Q: What does DFT (PBE) give for chalcopyrite cadmium germanium arsenide?
A: The unit-cell volume is 422.9 Å³, the number of formula units Z is 4 and the volume per atom is 26.43 Å³.

Task: estimate the rigid-ion Morse (force field) result for cuprite cuprous oxide.
Answer: unit cell volume 77.88 Å³, number of formula units Z 2 and volume per atom 12.98 Å³

Task: estimate the MACE-MPA-0 (machine-learned potential) result for SrCaBi2O6 [R3] (remark: doubtful: this method may have relaxed the cell to another structure than the given one).
Answer: volume of the unit cell (hexagonal axes) 476.8 Å³, number of formula units Z 3 and volume per atom 15.89 Å³

Task: estimate the r2SCAN meta-GGA result for α-Zr2N2S.
Answer: unit cell volume 73.00 Å³ and number of atoms in the cell 5

Task: estimate the rev-vdW-DF2 result for GST124 (GeSb2Te4) [R3m].
Answer: volume of the unit cell (hexagonal axes) 665.6 Å³ and number of atoms in the cell 21

Task: estimate the r2SCAN meta-GGA result for W3Pt [Pm-3n].
Answer: cell volume 125.4 Å³ and number of formula units Z 2

Task: estimate the PET-MAD-S 1.6 (machine-learned potential) result for Ag5F4I [I4/m].
Answer: unit cell volume 346.6 Å³ and number of formula units Z 2

Task: estimate the r2SCAN meta-GGA result for NbPtCuAl [F-43m].
Answer: cell volume V (Z = 4) 240.2 Å³

Task: estimate the rigid-ion Morse (force field) result for SnGe2O6 [C2].
Answer: volume of the conventional unit cell (18 atoms) 410.3 Å³

Task: estimate the PET-OMAD-S (machine-learned potential) result for V6Cu2CO [P4/mmm].
Answer: conventional cell volume 115.6 Å³, number of atoms in the cell 10 and volume per atom 11.56 Å³

Q: What does HSE06 hybrid DFT give for WInO4 [P-3m1]?
A: The cell volume (12 atoms) is 227.8 Å³.

Task: estimate the r2SCAN+rVV10 result for GdInTe2 [R-3m].
Answer: unit cell volume (hexagonal axes, 12 atoms) 404.5 Å³

Task: estimate the HSE12+SOC result for La2RhAuC [P4/mmm].
Answer: cell volume (Z = 1) 110.3 Å³

Q: What does DFT (PBEsol) give for Ga2Al6N4SbAs3 [Cm]?
A: The unit cell volume (Z = 2) is 525.6 Å³.

Task: estimate the r2SCAN meta-GGA result for MgHfTi [P4/nmm].
Answer: cell volume 124.2 Å³, number of atoms in the cell 6 and volume per atom 20.70 Å³

Q: What does DFT (PBE) give for Si5Ge3Sn2 [R3m]?
A: The volume of the conventional unit cell (hexagonal axes) is 726.5 Å³ and the number of atoms in the cell is 30.

Q: What does r2SCAN+rVV10 give for Rb2Lu2HfO6 [C2/m]?
A: The volume of the conventional unit cell (Z = 2) is 371.4 Å³ and the volume per atom is 16.88 Å³.

Q: What does PET-MAD-S 1.6 (machine-learned potential) give for RaAgSF [P4/nmm]?
A: The unit cell volume is 184.7 Å³ and the number of atoms in the cell is 8.

Q: What does r2SCAN+rVV10 give for Cs2AgNdCl6 [Fm-3m]?
A: The unit cell volume is 1260 Å³ and the number of formula units Z is 4.

Task: estimate the PET-OMAD-S+D3(BJ) (machine-learned potential) result for InGaY2N4 [P-42m].
Answer: unit-cell volume 121.6 Å³ and number of formula units Z 1

Task: estimate the r2SCAN meta-GGA result for dinickel boride (Ni2B) [Pa-3].
Answer: unit-cell volume 111.2 Å³ and number of formula units Z 4

Q: What does DFT (PBEsol) give for CdHg4S5 [R3m]?
A: The cell volume (hexagonal axes) is 756.8 Å³, the number of formula units Z is 3 and the volume per atom is 25.23 Å³.

Q: What does DFT (PBEsol) give for Pt3Bi2Sb [Cmcm]?
A: The unit cell volume is 526.8 Å³ and the number of formula units Z is 4.

Task: estimate the r2SCAN meta-GGA result for Ti6Ta2Co17Al7 [Fm-3m].
Answer: volume of the conventional unit cell (128 atoms) 1582 Å³ and volume per atom 12.36 Å³

Q: What does revPBE give for Sn5SeTe4 [C2/m]?
A: The volume of the unit cell is 658.9 Å³, the number of formula units Z is 2 and the volume per atom is 32.95 Å³.

Q: What does DFT (PBEsol) give for AlInB2N4 [Cm]?
A: The unit cell volume (16 atoms) is 160.7 Å³.

Task: estimate the r2SCAN meta-GGA result for Co3Ni5 [P2/m].
Answer: conventional cell volume (Z = 1) 84.72 Å³

Task: estimate the DFT (PBEsol) result for MoAg6 [Fm-3m].
Answer: cell volume V (Z = 4) 521.6 Å³

Q: What does PET-OMat-S (machine-learned potential) give for PdNiB2 [Pmn21]?
A: The cell volume is 74.93 Å³ and the number of formula units Z is 2.

Task: estimate the r2SCAN meta-GGA result for PbSn3 [P-6m2].
Answer: unit cell volume (Z = 1) 124.6 Å³

Task: estimate the rev-vdW-DF2 result for copper aluminum diselenide (CuAlSe2) [Amm2].
Answer: unit-cell volume (8 atoms) 163.1 Å³ and volume per atom 20.39 Å³

Task: estimate the HSE06 hybrid DFT result for monoclinic zinc tungstate.
Answer: cell volume 133.2 Å³, number of formula units Z 2 and volume per atom 11.10 Å³